First-principles data

r2SCAN+U run on BaCu2CdF8 [I422] finished: average Bader volume of Ba = 22.9 Å³, average Bader volume of Cu = 11.0 Å³, average Bader volume of Cd = 13.6 Å³, average Bader volume of F = 13.8 Å³
r2SCAN+U run on CoGeO3(010) surface [C2/c], terminated by 2 O, with Co beneath finished: calculated surface gap = 2.15 eV
PET-OMat-S (machine-learned potential) run on PrSCl [P4/nmm] finished: mean atomic volume = 23.3 A^3/atom
r2SCAN+SOC run on Y2HfTi3Ir4 [C222], +0.8% uniaxial strain along [100] finished: density of states N(E) averaged over approximately E_F ± 0.2 eV = 0.889 states/eV per atom, total energy per atom referenced to zero strain = 0.455 meV per atom, uniaxial stress (tension positive) = 1.076 GPa